CaIrPdGa2 (P4/nmm) by r2SCAN meta-GGA → σ_abs/V for a small spherical nanoparticle in water at λ = 400–700 nm 21 μm²/μm³, σ_abs/V for a small spherical nanoparticle in water at λ = 700–1350 nm 4.9 μm²/μm³
phosphorene on GaSe by r2SCAN+rVV10 with HSE06 band edges (remark: this method failed a lab check: barrier for holes) → ΔE_v (GaSe relative to phosphorene) -0.997 eV
KCa4(BO3)3 (Ama2) by r2SCAN meta-GGA → stiffness coefficient c11 193 GPa, stiffness coefficient c12 55.9 GPa, stiffness coefficient c13 56.2 GPa, stiffness coefficient c22 143 GPa, stiffness coefficient c23 75.1 GPa, stiffness coefficient c33 208 GPa
cubic BaMoO3 by r2SCAN meta-GGA → average volume per atom 13.2 Å³/atom